Computed values

La<sub>3</sub>Cu<sub>4</sub>Al<sub>4</sub> (space group I-43m)
functional: r2SCAN
absorption cross section per unit volume of a small sphere in water from 400 to 700 nm: 17 μm²/μm³
absorption cross section per unit volume of a small sphere in water from 700 to 1350 nm: 5.0 μm²/μm³

Co<sub>3</sub>Pt<sub>5</sub> (space group P4/mmm)
functional: r2SCAN
absorption cross section per unit volume of a small sphere in water from 400 to 700 nm: 13 μm²/μm³
absorption cross section per unit volume of a small sphere in water from 700 to 1350 nm: 3.0 μm²/μm³

Au<sub>7</sub>Ga<sub>5</sub> (space group P-1)
functional: r2SCAN
absorption cross section per unit volume of a small sphere in water from 400 to 700 nm: 13 μm²/μm³
absorption cross section per unit volume of a small sphere in water from 700 to 1350 nm: 2.8 μm²/μm³

HfZrC (space group C2/m)
functional: r2SCAN
absorption cross section per unit volume of a small sphere in water from 400 to 700 nm: 20 μm²/μm³
absorption cross section per unit volume of a small sphere in water from 700 to 1350 nm: 6.6 μm²/μm³

HfTiZn (space group P4/nmm)
functional: r2SCAN
absorption cross section per unit volume of a small sphere in water from 400 to 700 nm: 12 μm²/μm³
absorption cross section per unit volume of a small sphere in water from 700 to 1350 nm: 4.8 μm²/μm³

V<sub>2</sub>CuAl (space group I4/mmm)
functional: r2SCAN
absorption cross section per unit volume of a small sphere in water from 400 to 700 nm: 8.9 μm²/μm³
absorption cross section per unit volume of a small sphere in water from 700 to 1350 nm: 4.7 μm²/μm³

Ti<sub>2</sub>Pd<sub>3</sub>Au<sub>4</sub> (space group C2/m)
functional: r2SCAN
absorption cross section per unit volume of a small sphere in water from 400 to 700 nm: 8.0 μm²/μm³
absorption cross section per unit volume of a small sphere in water from 700 to 1350 nm: 3.6 μm²/μm³

Y<sub>4</sub>As<sub>2</sub>PSe (space group P2/m)
functional: r2SCAN
absorption cross section per unit volume of a small sphere in water from 400 to 700 nm: 9.6 μm²/μm³
absorption cross section per unit volume of a small sphere in water from 700 to 1350 nm: 14 μm²/μm³

Ca4PdGe (space group C2/c)
functional: r2SCAN
absorption cross section per unit volume of a small sphere in water from 400 to 700 nm: 32 μm²/μm³
absorption cross section per unit volume of a small sphere in water from 700 to 1350 nm: 7.7 μm²/μm³

Sc6PdP2Se3 (space group C2/m)
functional: r2SCAN
absorption cross section per unit volume of a small sphere in water from 400 to 700 nm: 15 μm²/μm³
absorption cross section per unit volume of a small sphere in water from 700 to 1350 nm: 13 μm²/μm³

Pd<sub>5</sub>TlSe (space group P4/mmm)
functional: r2SCAN
absorption cross section per unit volume of a small sphere in water from 400 to 700 nm: 18 μm²/μm³
absorption cross section per unit volume of a small sphere in water from 700 to 1350 nm: 3.8 μm²/μm³

Ni8GaAs2 (space group Immm)
functional: r2SCAN
absorption cross section per unit volume of a small sphere in water from 400 to 700 nm: 21 μm²/μm³
absorption cross section per unit volume of a small sphere in water from 700 to 1350 nm: 4.4 μm²/μm³

ZrCu (space group P21/m)
functional: r2SCAN
absorption cross section per unit volume of a small sphere in water from 400 to 700 nm: 19 μm²/μm³
absorption cross section per unit volume of a small sphere in water from 700 to 1350 nm: 4.5 μm²/μm³

V<sub>3</sub>Zn<sub>2</sub>N (space group P4<sub>1</sub>32)
functional: r2SCAN
absorption cross section per unit volume of a small sphere in water from 400 to 700 nm: 13 μm²/μm³
absorption cross section per unit volume of a small sphere in water from 700 to 1350 nm: 4.0 μm²/μm³

V<sub>4</sub>Ni<sub>5</sub>Rh<sub>4</sub> (space group I4/m)
functional: r2SCAN
absorption cross section per unit volume of a small sphere in water from 400 to 700 nm: 7.2 μm²/μm³
absorption cross section per unit volume of a small sphere in water from 700 to 1350 nm: 2.6 μm²/μm³

ScMg2Sn (space group P4/mmm)
functional: r2SCAN
absorption cross section per unit volume of a small sphere in water from 400 to 700 nm: 15 μm²/μm³
absorption cross section per unit volume of a small sphere in water from 700 to 1350 nm: 6.3 μm²/μm³